First-principles data

When SrHfPtAs$_{2}$ (#119) is calculated with PBEsol, the conventional cell volume is 219.6 Å³ and the number of formula units Z is 2. We ran PET-OMat-S (machine-learned potential) on HfBi$_{2}$ (#62) and found that its unit cell volume is 324.3 Å³ and its number of atoms in the cell is 12. We ran r2SCAN+rVV10 on Zn$_{4}$In$_{3}$Ga$_{3}$As$_{6}$Te$_{4}$ (#1) and found that its unit-cell volume is 526.2 Å³, its number of formula units Z is 1 and its volume per atom is 26.31 Å³. We ran PBEsol on MgPtNiIn (#216) and found that its unit cell volume is 247.3 Å³, its number of atoms in the cell is 16 and its volume per atom is 15.46 Å³. We ran rVV10 on PtSe2Cl6 (P-1) and found that its unit cell volume (Z = 1) is 239.9 Å³. We ran PET-MAD-S 1.6 (machine-learned potential) on cristobalite-like GeSe2 (I-42d) and found that its unit cell volume (12 atoms) is 336.7 Å³. When chalcopyrite silver gallium disulfide (#122) is calculated with PBEsol, the cell volume is 335.8 Å³ and the number of atoms in the cell is 16. When Rb$_{2}$LiAlF$_{6}$ (#123) is calculated with r2SCAN0, the cell volume is 135.7 Å³ and the number of formula units Z is 1. We ran BLYP on Sr$_{2}$In$_{2}$Bi (#65) and found that its cell volume is 355.9 Å³ and its number of formula units Z is 2. When barium zirconium trisulfide (#194) is calculated with PET-OMat-S (machine-learned potential), the unit-cell volume is 259.9 Å³ and the number of atoms in the cell is 10. We ran r2SCAN on Ta$_{2}$InC (#166) and found that its cell volume V (hexagonal axes) is 587.2 Å³, its number of atoms in the cell is 36 and its volume per atom is 16.31 Å³. When MgFeC2 (Amm2) is calculated with r2SCAN, the unit cell volume (Z = 2) is 84.56 Å³. When Pt$_{3}$Ag (#25) is calculated with r2SCAN, the unit cell volume is 62.87 Å³ and the number of formula units Z is 1. When Ti$_{3}$Se$_{2}$Te$_{4}$ (#164) is calculated with HSE06+D3(BJ), the unit cell volume (9 atoms) is 205.9 Å³. When CsRbPdC2 (P-3m1) is calculated with r2SCAN+rVV10, the unit cell volume (Z = 2) is 273.6 Å³ and the volume per atom is 27.36 Å³. When indium oxide hydroxide (#31) is calculated with HSE06, the unit cell volume (8 atoms) is 80.24 Å³.